r2SCAN+U gives Ba1 Ni2 O8 P2 (R-3) a cell volume V (hexagonal axes) of 468.0 Å³ and a number of atoms in the cell of 39.
PET-MAD-S 1.6 (machine-learned potential) gives Mo3 O12 W1 (P1) a volume of the conventional unit cell of 212.1 Å³, a number of formula units Z of 1 and a volume per atom of 13.26 Å³.
r2SCAN gives Hg3Cd11 (Immm) a cell volume (Z = 2) of 637.6 Å³.
r2SCAN gives Ca1 Rh6 Sb1 Si3 (P-6m2) a unit-cell volume of 169.3 Å³ and a number of formula units Z of 1.
optB88-vdW gives Cu1 Ir1 (Pm-3m) a unit-cell volume of 26.70 Å³ and a number of atoms in the cell of 2.
r2SCAN gives Ge2 Y3 (P4/mbm) a unit cell volume (Z = 2) of 244.9 Å³ and a volume per atom of 24.49 Å³.
r2SCAN gives Cs1 F6 Hg1 Li1 (P312) a unit-cell volume of 167.4 Å³, a number of atoms in the cell of 9 and a volume per atom of 18.60 Å³.
PBEsol predicts that BFN (Ba2FeNbO6) (P4/mmm) (remark: not the ground state) has a cell volume V of 131.3 Å³, a number of atoms in the cell of 10 and a volume per atom of 13.13 Å³.
PBEsol gives CoNbO4 (C2/m) a volume of the conventional unit cell (Z = 4) of 279.0 Å³.
PBE+D3 predicts that Bi4 Sn1 (I4/mmm) has a unit cell volume (10 atoms) of 310.8 Å³.
PBE predicts that C1 Ge1 Si1 Sn1 (Cm) has a unit cell volume (16 atoms) of 309.5 Å³.
PBEsol gives Pt7LiCu4 (Pmm2) a cell volume of 164.0 Å³ and a number of formula units Z of 1.
TM predicts that Al1 As1 Bi2 Ga2 (P3m1) has a conventional cell volume (6 atoms) of 170.9 Å³.
LDA predicts that chalcopyrite silver aluminium sulfide has a volume of the unit cell of 321.5 Å³, a number of formula units Z of 4 and a volume per atom of 20.09 Å³.
HSE06+D3 predicts that Br7 I1 Li2 Y2 (Cm) has a volume of the unit cell of 760.1 Å³, a number of formula units Z of 2 and a volume per atom of 31.67 Å³.
rVV10 gives As8 Ge7 Se8 Sn1 (P2) a unit-cell volume of 651.2 Å³ and a number of formula units Z of 1.
vdW-DF2 predicts that Ag1 Au1 Br5 Li3 (Imm2) has a cell volume V of 501.2 Å³, a number of atoms in the cell of 20 and a volume per atom of 25.06 Å³.
PBEsol gives lanthanum gallate (LaGaO3) (Imma) a unit cell volume (Z = 4) of 233.9 Å³.
PBE+U predicts that Fe1 Nb2 O8 V1 (Imm2) has a volume of the unit cell of 278.9 Å³ and a number of formula units Z of 2.
r2SCAN predicts that Ni5 V1 (Cmmm) has a unit cell volume of 128.8 Å³ and a number of formula units Z of 2.
OFR2 predicts that δ-TaN (Fm-3m) has a cell volume of 84.48 Å³, a number of formula units Z of 4 and a volume per atom of 10.56 Å³.
r2SCAN predicts that N3 P5 Sn4 (R3) has a volume of the conventional unit cell (hexagonal axes) of 610.4 Å³ and a number of atoms in the cell of 36.
HSE06 predicts that As1 N1 Sr2 Zn1 (P21/m) has a cell volume (10 atoms) of 228.0 Å³.
SevenNet-0 (machine-learned potential) gives O1 S3 Zn4 (P-43m) a unit cell volume (Z = 1) of 144.0 Å³ and a volume per atom of 18.00 Å³.